Calculated properties

formula, symmetry, theory, K0 [GPa]
HfCu2, P6/mmm, r²SCAN, 141
Pt2Cu2Au3, P-1, r²SCAN, 180
BaAu2Bi4, P4_2/mnm, r2SCAN+rVV10, 59
BaMgCuAs2, I-4m2, r²SCAN, 52
FePd2Be15, P3m1, GGA-PBEsol, 153
MgSc2GaTiN5, P3m1, r²SCAN, 187
SrAu3Ga, P63/mmc, r²SCAN, 76
Rh2WO6, P42/mnm, r²SCAN, 256